Bi3ZrNbO9 (space group P21) | r²SCAN | volume: 14.2 Å³ per atom
WMn3B4 (space group Pm) | r²SCAN | volume: 9.1 Å³ per atom